HfWO5 [Pm, monoclinic] / DFT-PBEsol / unit-cell volume 179.6 Å³ / number of formula units Z 2 / volume per atom 12.83 Å³
Pr2Fe3CuB4 [C222, orthorhombic] / PET-OMat-S (machine-learned potential) / unit-cell volume (20 atoms) 266.2 Å³
monoclinic strontium monoaluminate / r2SCAN0 / unit-cell volume 378.0 Å³ / number of formula units Z 4
CrMoN2 [Pmm2, orthorhombic] / DFT-PBE / unit-cell volume (Z = 1) 36.77 Å³
Cs2Co6Ni9In13Sb4 [R-3m, rhombohedral] / r2SCAN+rVV10 / unit-cell volume (hexagonal axes, 102 atoms) 2002 Å³ / volume per atom 19.63 Å³
neodymium oxytelluride [I4/mmm, tetragonal] / SevenNet-l3i5 (machine-learned potential) / unit-cell volume 215.6 Å³ / number of atoms in the cell 10
Hf5ZrAlAs2 [Amm2] / DFT (r2SCAN) / unit-cell volume (18 atoms) 353.3 Å³
Y2InGaAl3N7 [Cm] / PET-MAD-S 1.6 (machine-learned potential) / unit-cell volume 369.1 Å³ / number of formula units Z 2 / volume per atom 13.18 Å³
MgZn2Sb2 [P-3m1, trigonal] / DFT-PBEsol / unit-cell volume (5 atoms) 114.8 Å³ / volume per atom 22.96 Å³
B2AsSb [P-4m2, tetragonal] / DFT-PBE / unit-cell volume (4 atoms) 64.38 Å³
BaSrZr2Te6 [P-6m2, hexagonal] / SevenNet-0 (machine-learned potential) / unit-cell volume 337.7 Å³ / number of atoms in the cell 10 / volume per atom 33.77 Å³
RbNb4O10 [C2/m, monoclinic] / DFT (r2SCAN) / unit-cell volume 509.4 Å³ / number of formula units Z 2
PbGe2Si5 [Cm, monoclinic] / HISS / unit-cell volume (16 atoms) 358.2 Å³ / volume per atom 22.38 Å³
Hf2Mo2N [Pmmm, orthorhombic] / DFT (r2SCAN) / unit-cell volume (Z = 6) 461.4 Å³
tungsten mononitride [P6_3mc, hexagonal] / PET-MAD-S 1.6 (machine-learned potential) / unit-cell volume 161.4 Å³ / number of formula units Z 8
Cu2Ge [P4/nmm, tetragonal] / DFT-PBEsol / unit-cell volume (6 atoms) 80.82 Å³